Calculated properties

r2SCAN+rVV10 gives Pm-3m HoMg(100) on I41/a BaWO4(001) (remark: this method failed a lab check: work of separation) a work of separation W_sep of 1.60 J m⁻². r2SCAN+rVV10 predicts that a cubic YRh2(110)/cubic iron monosilicide (110) stack (remark: this method failed a lab check: work of separation) has a work of separation W_sep of 4.00 J m⁻². r2SCAN+rVV10 predicts that a cubic VTc(111)/tetragonal barium molybdate (101) stack (remark: this method failed a lab check: work of separation) has a work of separation W_sep of 1.48 J m⁻². r2SCAN+rVV10 predicts that a cubic Na3OCl(110)/orthorhombic germanium selenide (100) stack, coincidence cell 2 has a work of separation W_sep of 0.342 J m⁻², a smallest cross-interface atomic separation of 2.97 angstrom and an interface dipole potential of -0.883 eV. r2SCAN+rVV10 predicts that a cubic nickel monoaluminide (110)/cubic PrHg(110) stack has a work of separation W_sep of 2.19 J m⁻², a smallest cross-interface atomic separation of 2.68 angstrom and a work function difference (NiAl minus PrHg) of 1.50 eV. r2SCAN+rVV10 predicts that a cubic TiTc(111)/orthorhombic titanium monosilicide (001) stack has a work of separation W_sep of 4.82 J m⁻², a smallest cross-interface atomic separation of 2.32 angstrom and a work function difference (TiTc minus TiSi) of 0.254 eV. r2SCAN+rVV10 gives Cmcm ZrGe2(010) on Cmcm ScGe2(010), fit 2 a work of separation W_sep of 3.76 J m⁻², a smallest cross-interface atomic separation of 2.91 angstrom and a work function difference (ZrGe2 minus ScGe2) of -1.47 eV. r2SCAN+rVV10 predicts that a tetragonal tin monoxide (001)/orthorhombic magnesium dititanate (001) stack has a work of separation W_sep of 0.300 J m⁻², a smallest cross-interface atomic separation of 3.14 angstrom and an interface dipole potential of 0.205 eV. r2SCAN+rVV10 gives Cd(0001) on YTaO4(−111) (M′-fergusonite structure) (remark: this method failed a lab check: a work of adhesion's change between two substrates) a work of separation W_sep of 0.45 J m⁻², an adhesion work (no more than twice the surface energy of the metal) of 0.45 J m⁻² and a contact angle θ of 92 deg. r2SCAN+rVV10 predicts that a cubic potassium iodide (100)/orthorhombic CaPtO3(110) stack has a work of separation W_sep of 0.637 J m⁻², a smallest cross-interface atomic separation of 2.61 angstrom and an interface dipole potential of -0.362 eV. r2SCAN+rVV10 predicts that a cubic ceria(111)/hexagonal boron nitride (0001) stack has a work of separation W_sep of 0.36 J m⁻², a smallest cross-interface atomic separation of 1.56 angstrom and an interface dipole potential of -0.67 eV. r2SCAN+rVV10 gives a cubic calcium fluoride (110)/monoclinic SrBi2O4(100) stack a work of separation W_sep of 0.336 J m⁻², a smallest cross-interface atomic separation of 2.56 angstrom and an interface dipole potential of 0.236 eV.